formula, theory, result
"Pd13Te3(100) (Fd-3m)/TaN(100) (Fm-3m) interface, fit 2", r2SCAN+rVV10, interface separation energy 2.40 J/m^2; shortest interatomic distance across the interface 2.19 Å; V_CPD 1.59 eV
"Pm-3m CsHgF3(100) on Fm-3m Mg2Sn(110), fit 2", r2SCAN+rVV10, interface separation energy 2.85 J/m^2; shortest interatomic distance across the interface 1.86 Å; interface dipole 1.03 eV